At the r²SCAN+rVV10 level, P63/mmc AuSn(0001) on R-3m As(0001) shows a shortest nearest-neighbor distance across the interface of 2.47 Å and a contact potential difference Φ(film) − Φ(substrate) of 0.36 eV.

According to r2SCAN, La2N2S (space group C2/c) (at 600 K) has a lattice component of thermal conductivity (κ_l) of 1.7 W m-1 K-1, a phonon thermal conductivity of the isotopically pure crystal of 1.7 W m-1 K-1, a lattice contribution to the thermal conductivity with 100 nm grains of 1.4 W m-1 K-1, a lattice heat diffusivity of 0.85 mm²/s, an isochoric volumetric heat capacity of 2.05 MJ/(m³ K) and a heat-capacity-weighted anharmonic phonon linewidth as a percentage of frequency of 5.5.